DFT results

ZrV [Cmmm] | MACE-MPA-0 (machine-learned potential) | unit cell volume (4 atoms): 73.25 Å³
Co2Cu5Al [Pmm2] | r²SCAN | volume of the unit cell: 93.78 Å³ | number of formula units Z: 1 | volume per atom: 11.72 Å³
Ga3PAs2 [I-4m2] | MACE-MPA-0 (machine-learned potential) | conventional cell volume: 272.2 Å³ | number of atoms in the cell: 12 | volume per atom: 22.68 Å³
Th3Co3Sn4 [I-43d] | r²SCAN | cell volume V: 915.2 Å³ | number of formula units Z: 4
InAl3P4 [P-43m] | r²SCAN | cell volume V (8 atoms): 173.8 Å³ | volume per atom: 21.72 Å³
beta-NiMn | GGA-PBE | volume of the conventional unit cell (Z = 1): 24.85 Å³
AgIn2PS2 [I-4m2] | MACE-MPA-0 (machine-learned potential) | cell volume V (12 atoms): 308.4 Å³
Hg2NBr [R3m] | PBE+D3(BJ) | volume of the conventional unit cell (hexagonal axes, Z = 3): 289.3 Å³
Eu2AlH6Cl [P-3m1] | r²SCAN | volume of the conventional unit cell: 143.1 Å³ | number of formula units Z: 1
TiPdSi2 [Pmc21] | PET-OMat-S (machine-learned potential) | cell volume V: 119.6 Å³ | number of atoms in the cell: 8
CsTlSnF6 [P312] | PBEsol+D3(BJ) (remark: doubtful: it relaxed to a cell whose proportions differ from the given one's by over 8%) | unit cell volume: 182.9 Å³ | number of atoms in the cell: 9
beryllium phosphide [P4_2/nmc] | r²SCAN | unit cell volume: 131.8 Å³ | number of atoms in the cell: 10
Nb2CN [P-3m1] | LAK | unit cell volume (4 atoms): 44.71 Å³ | volume per atom: 11.18 Å³
WSSe [P-6m2] | PBE+D3(BJ) | unit cell volume: 222.6 Å³ | number of formula units Z: 4
Ag3TeF [R3] | PBEsol+D3 (remark: doubtful: it relaxed to a cell whose proportions differ from the given one's by over 8%) | unit cell volume (hexagonal axes, Z = 3): 281.7 Å³ | volume per atom: 18.78 Å³
PS2 [P4_2nm] | r2SCAN+D3(BJ) | unit cell volume (Z = 8): 700.1 Å³
AgHf2N3 [P-3m1] | PET-OMAD-S+D3(BJ) (machine-learned potential) | cell volume V: 72.69 Å³ | number of atoms in the cell: 6
Zn2HgTe3 [Imm2] | PET-OMat-S (machine-learned potential) | volume of the unit cell (Z = 2): 381.3 Å³ | volume per atom: 31.77 Å³
ScTa3 [P4/nmm] | r²SCAN | unit cell volume (80 atoms): 1584 Å³
MgRh2Zn [Fm-3m] | r²SCAN | conventional cell volume: 222.9 Å³ | number of atoms in the cell: 16
Li3NbS4 [P-43m] | r2SCAN+rVV10 | cell volume V (Z = 1): 215.2 Å³
PaCo2Ni [P4/mmm] | r²SCAN | volume of the conventional unit cell (Z = 1): 54.48 Å³ | volume per atom: 13.62 Å³
hexagonal cadmium selenide | LDA | unit cell volume: 109.4 Å³ | number of formula units Z: 2
BaCu2 [P6/mmm] | r²SCAN | unit cell volume (Z = 1): 73.62 Å³ | volume per atom: 24.54 Å³